Calculated properties

Formula, Symmetry, Case, expt., Method, Remark, Result
La4Bi2S9, "Pnma, orthorhombic", -, -, r2SCAN+rVV10, -, frequency of the lowest-lying optic mode at the zone centre 23 cm⁻¹; highest optical phonon frequency for q → 0 including the nonanalytic term 327 cm⁻¹; mean wavenumber of the polar vibrational modes 127 cm⁻¹
LiPd4H5, "I4/m, tetragonal", -, -, r2SCAN, -, ρ_calc 8.51 g/cm^3; decomposition energy (negative if stable) 24 meV/atom; cohesive energy per atom 3.16 eV atom⁻¹; DOS(E_F) 0.19 per eV per atom
Li2Ca3N6, "P63/mcm, hexagonal", -, -, "r2SCAN+rVV10, from the optical spectrum", -, Drude plasma frequency 2.72 eV
2H-LiNbSe2, -, -, -, r2SCAN, -, ρ_calc 5.84 g/cm^3; cohesive energy per atom 4.47 eV atom⁻¹
Ti2CAl MAX phase, -, -, "resistivity 36 μΩ cm (211 MAX phase, 300 K)", PBEsol, -, "phonon resistivity ρ_ph perpendicular to c at T = 300 K 8.458 μΩ·cm; ρ_c (phonon-limited, 300 K) 33.59 μΩ·cm; electron-phonon coupling constant λ 0.153; electronic mean free path at T = 300 K 15.86 nm"
VWCN, P3m1, -, -, r2SCAN, doubtful, "phonon resistivity ρ_ph perpendicular to c at T = 300 K 26.27 μΩ·cm; ρ_c (phonon-limited, 300 K) 24.82 μΩ·cm; electron-phonon coupling constant λ 0.111; electronic mean free path at T = 300 K 17.68 nm"
TiNbMoRu, "F-43m, cubic", -, -, SevenNet-0 (machine-learned potential), -, softest optical mode frequency at q = 0 (negative if unstable) 84.35 cm⁻¹
ordered Ga0.5Al0.5P, "P3m1, trigonal", -, -, PBEsol, -, transverse sound velocity v_t of the polycrystalline aggregate 3.836 km s⁻¹; θ_D from the mean sound velocity 465.6 K
BaTiO3, Amm2, "neutral Ba vacancy, under +2.4% of biaxial strain in the (001) plane, 30-atom cell", BaTiO3 (P4mm): band gap 3.3 eV (n-type), RPBE, doubtful, calculated largest gap near E_F 2.019 eV
BaPtGe, "P213, cubic", -, -, "r2SCAN, from the optical spectrum", -, Drude plasma frequency 2.42 eV
Ba2ScUO6, Fm-3m, -, -, r2SCAN, the magnetic order is undecided, total magnetic moment per atom 0.10 Bohr magnetons per atom
NaZnSb, "P4/nmm, tetragonal", biaxially strained by -1% in the (001) plane, -, PW91, -, N(E) within ~0.2 eV of E_F 0.092 states/eV per atom